{"formula": "orthorhombic SnZnCu2Te2Se2", "sg": "Fmm2", "case": "temp. 300 K", "xc": "r2SCAN+rVV10", "phonon frequency at 50% of cumulative κ_lat (grain size 100 nm) [1/cm]": 45, "phonon frequency at 90% of cumulative κ_lat (grain size 100 nm) [1/cm]": 89}
{"formula": "trigonal NiSbAsO6", "sg": "P-31c", "case": "temp. 300 K", "xc": "r2SCAN+U", "phonon frequency at 50% of cumulative κ_lat (grain size 100 nm) [1/cm]": 109, "phonon frequency at 90% of cumulative κ_lat (grain size 100 nm) [1/cm]": 284}
{"formula": "triclinic Zr3Lu4O12", "sg": "P-1", "case": "temp. 300 K", "xc": "r²SCAN", "phonon frequency at 50% of cumulative κ_lat (grain size 100 nm) [1/cm]": 68, "phonon frequency at 90% of cumulative κ_lat (grain size 100 nm) [1/cm]": 243}
{"formula": "orthorhombic Sr5Si2P6", "sg": "Pbam", "case": "temp. 300 K", "xc": "r2SCAN+rVV10", "phonon frequency at 50% of cumulative κ_lat (grain size 100 nm) [1/cm]": 74, "phonon frequency at 90% of cumulative κ_lat (grain size 100 nm) [1/cm]": 203}
{"formula": "YOF", "sg": "Pnma", "case": "at 600 K", "xc": "r²SCAN", "phonon frequency at 50% of cumulative κ_lat (grain size 100 nm) [1/cm]": 110, "phonon frequency at 90% of cumulative κ_lat (grain size 100 nm) [1/cm]": 283}
{"formula": "monoclinic PrP5", "sg": "P21/m", "case": "temp. 300 K", "xc": "r²SCAN", "phonon frequency at 50% of cumulative κ_lat (grain size 100 nm) [1/cm]": 73, "phonon frequency at 90% of cumulative κ_lat (grain size 100 nm) [1/cm]": 162}
{"formula": "trigonal ZrLi2F6", "case": "temp. 300 K", "xc": "r²SCAN", "phonon frequency at 50% of cumulative κ_lat (grain size 100 nm) [1/cm]": 100, "phonon frequency at 90% of cumulative κ_lat (grain size 100 nm) [1/cm]": 249}
{"formula": "Ca2Ti7O16", "sg": "R-3", "case": "at 300 K", "xc": "r²SCAN", "phonon frequency at 50% of cumulative κ_lat (grain size 100 nm) [1/cm]": 100, "phonon frequency at 90% of cumulative κ_lat (grain size 100 nm) [1/cm]": 310}
{"formula": "trigonal SnGeTe3", "sg": "P-31m", "case": "temp. 600 K", "xc": "r2SCAN+rVV10", "phonon frequency at 50% of cumulative κ_lat (grain size 100 nm) [1/cm]": 32, "phonon frequency at 90% of cumulative κ_lat (grain size 100 nm) [1/cm]": 67}
{"formula": "monoclinic ZnGeAsP", "sg": "Cc", "case": "temp. 300 K", "xc": "r²SCAN", "phonon frequency at 50% of cumulative κ_lat (grain size 100 nm) [1/cm]": 72, "phonon frequency at 90% of cumulative κ_lat (grain size 100 nm) [1/cm]": 154}
{"formula": "cubic Rh2ZnTe4", "sg": "Fd-3m", "case": "temp. 300 K", "xc": "r2SCAN+rVV10", "phonon frequency at 50% of cumulative κ_lat (grain size 100 nm) [1/cm]": 53, "phonon frequency at 90% of cumulative κ_lat (grain size 100 nm) [1/cm]": 121}
{"formula": "tetragonal Sr2GeO4", "sg": "I4/mmm", "case": "temp. 600 K", "xc": "r²SCAN", "phonon frequency at 50% of cumulative κ_lat (grain size 100 nm) [1/cm]": 98, "phonon frequency at 90% of cumulative κ_lat (grain size 100 nm) [1/cm]": 385}
{"formula": "monoclinic W2LuCsO8", "sg": "P2/c", "case": "temp. 600 K", "xc": "r²SCAN", "phonon frequency at 50% of cumulative κ_lat (grain size 100 nm) [1/cm]": 62, "phonon frequency at 90% of cumulative κ_lat (grain size 100 nm) [1/cm]": 629}
{"formula": "trigonal SnTiGeO6", "sg": "P-31c", "case": "temp. 600 K", "xc": "r²SCAN", "phonon frequency at 50% of cumulative κ_lat (grain size 100 nm) [1/cm]": 103, "phonon frequency at 90% of cumulative κ_lat (grain size 100 nm) [1/cm]": 279}
{"formula": "orthorhombic CoLaSrO4", "sg": "Cmcm", "case": "temp. 300 K", "xc": "r2SCAN+U", "phonon frequency at 50% of cumulative κ_lat (grain size 100 nm) [1/cm]": 85, "phonon frequency at 90% of cumulative κ_lat (grain size 100 nm) [1/cm]": 370}
{"formula": "rhombohedral ZnLaSbS", "sg": "R-3m", "case": "temp. 300 K", "xc": "r2SCAN+rVV10", "phonon frequency at 50% of cumulative κ_lat (grain size 100 nm) [1/cm]": 48, "phonon frequency at 90% of cumulative κ_lat (grain size 100 nm) [1/cm]": 110}
{"formula": "Pr3AsS5Cl2", "sg": "Cc", "case": "at 600 K", "xc": "r²SCAN", "phonon frequency at 50% of cumulative κ_lat (grain size 100 nm) [1/cm]": 35, "phonon frequency at 90% of cumulative κ_lat (grain size 100 nm) [1/cm]": 121}
{"formula": "orthorhombic Ti4FeMgO10", "sg": "Amm2", "case": "temp. 600 K", "xc": "r2SCAN+U", "phonon frequency at 50% of cumulative κ_lat (grain size 100 nm) [1/cm]": 88, "phonon frequency at 90% of cumulative κ_lat (grain size 100 nm) [1/cm]": 377}
{"formula": "orthorhombic HgTlAsS3", "sg": "Cmce", "case": "temp. 300 K", "xc": "r2SCAN+rVV10", "phonon frequency at 50% of cumulative κ_lat (grain size 100 nm) [1/cm]": 24, "phonon frequency at 90% of cumulative κ_lat (grain size 100 nm) [1/cm]": 119}
{"formula": "tetragonal In2TeSe4", "sg": "I4/m", "case": "temp. 600 K", "xc": "r2SCAN+rVV10", "phonon frequency at 50% of cumulative κ_lat (grain size 100 nm) [1/cm]": 36, "phonon frequency at 90% of cumulative κ_lat (grain size 100 nm) [1/cm]": 92}
{"formula": "monoclinic BaN", "sg": "C2/m", "case": "temp. 300 K", "xc": "r2SCAN+rVV10", "phonon frequency at 50% of cumulative κ_lat (grain size 100 nm) [1/cm]": 49}
{"formula": "trigonal Mn3B7O13F boracite", "case": "temp. 300 K", "xc": "r2SCAN+U", "phonon frequency at 50% of cumulative κ_lat (grain size 100 nm) [1/cm]": 86, "phonon frequency at 90% of cumulative κ_lat (grain size 100 nm) [1/cm]": 324}
{"formula": "triclinic AuSeO3", "sg": "P-1", "case": "temp. 600 K", "xc": "r2SCAN+rVV10", "phonon frequency at 50% of cumulative κ_lat (grain size 100 nm) [1/cm]": 51, "phonon frequency at 90% of cumulative κ_lat (grain size 100 nm) [1/cm]": 224}
{"formula": "Sr2AuP", "sg": "P21/m", "case": "at 600 K", "xc": "r2SCAN+rVV10", "phonon frequency at 50% of cumulative κ_lat (grain size 100 nm) [1/cm]": 37, "phonon frequency at 90% of cumulative κ_lat (grain size 100 nm) [1/cm]": 137}